Simulation summary

Within Boltzmann equation in PET-MAD, on a structure that the potential relaxed and DFT didn't, with Hg's mass set to 112.4, rhombohedral Mg₂HgCdS₄ [No. 160] (temperature: 300, mass of: Hg, mass: 112.4) is found to have a mean lattice thermal conductivity at 300 K by the Boltzmann equation in a learned potential, with one element's mass changed of 3.97 W/(m K), a lattice thermal conductivity in its best direction at 300 K by the Boltzmann equation in a learned potential, with one element's mass changed of 5.29 W/(m K), a lattice thermal conductivity in its worst direction at 300 K by the Boltzmann equation in a learned potential, with one element's mass changed of 1.32 W/(m K), a ratio of the best direction's lattice thermal conductivity to the worst's at 300 K by the Boltzmann equation in a learned potential, with one element's mass changed of 4.02, a mean lattice thermal conductivity with one isotope of each element at 300 K by the Boltzmann equation in a learned potential, with one element's mass changed of 4.07 W/(m K) and a mean width of the phonons, as a share of their frequency, at 300 K by the Boltzmann equation in a learned potential, with one element's mass changed of 3.02 %.